- HfPtSn intermetallic (space group F-43m), element: Pt: r2SCAN+rVV10, harmonic, at constant volume Cv (r2SCAN, harmonic, T = 298 K) 72.0 J/(mol K)
- lanthanum gadolinium oxide (La2GdO3) (space group Immm): r2SCAN, harmonic, at constant volume Cv (r2SCAN, harmonic, T = 298 K) 135.0 J/(mol K)
- ScTiRu2 (space group Fm-3m): r2SCAN, harmonic, at constant volume Cv (r2SCAN, harmonic, T = 298 K) 92.0 J/(mol K)
- Al2Si2O7 (space group C2/c): r2SCAN, harmonic, at constant volume Cv (r2SCAN, harmonic, T = 298 K) 165 J/(mol K)
- Fe2VAl intermetallic (space group R3m): r2SCAN, harmonic, at constant volume Cv (r2SCAN, harmonic, T = 298 K) 84.4 J/(mol K)
- scandium tantalum carbide (Sc2TaC2) (space group C2/c): r2SCAN, harmonic, at constant volume Cv (r2SCAN, harmonic, T = 298 K) 96.5 J/(mol K)
- Ti4GeN3 (space group P6_3/mmc), element: Ge: r2SCAN, harmonic, at constant volume Cv (r2SCAN, harmonic, T = 298 K) 154.4 J/(mol K)
- Ti9Mo3Al4 intermetallic (space group Pm-3m): r2SCAN, harmonic, at constant volume Cv (r2SCAN, harmonic, T = 298 K) 360 J/(mol K)
- wurtzite-derived Zn3MoN4: r2SCAN, harmonic, at constant volume Cv (r2SCAN, harmonic, T = 298 K) 149.6 J/(mol K)
- indium chromium oxide (In2Cr3O12) (space group Ia-3d): r2SCAN, harmonic, at constant volume Cv (r2SCAN, harmonic, T = 298 K) 303 J/(mol K)
- titanium platinum carbide (Ti3PtC) (space group R-3c): r2SCAN, harmonic, at constant volume Cv (r2SCAN, harmonic, T = 298 K) 103.5 J/(mol K)
- magnesium tin fluoride (MgSnF6) (space group R-3), element: Sn: r2SCAN, harmonic, at constant volume Cv (r2SCAN, harmonic, T = 298 K) 162.4 J/(mol K)
- hafnium zirconium nitride (Hf4ZrN5) (space group R3m): r2SCAN, harmonic, at constant volume Cv (r2SCAN, harmonic, T = 298 K) 196 J/(mol K)
- Cs2Nd2(SeO3)(TeO3)I4 (space group Pm): r2SCAN, harmonic, at constant volume Cv (r2SCAN, harmonic, T = 298 K) 346 J/(mol K)
- HgInAsSe (space group R3m): r2SCAN+rVV10, harmonic, at constant volume Cv (r2SCAN, harmonic, T = 298 K) 96.0 J/(mol K)
- yttrium niobium boride (YNbB4) (space group P6/mmm): r2SCAN, harmonic, at constant volume Cv (r2SCAN, harmonic, T = 298 K) 97.8 J/(mol K)